Computed values

[DFT (r2SCAN)] Nd2SbO2 (I4/mmm): flatness of the equilibrium shape = 1, formation energy of a 5 nm particle = -2.708 eV per atom, sphericity of the equilibrium shape = 0.90, share of the equilibrium shape on {001} = 0.0 %
[r2SCAN+rVV10] CsTi2ZnBi5 (Cmmm): flatness of the equilibrium shape = 1.97, elongation of the equilibrium shape = 1.03